DFT results

Compound	Symmetry	Functional	Total magnetic moment [μB/formula unit]
SnNi5B	P4/mmm	r²SCAN	0.35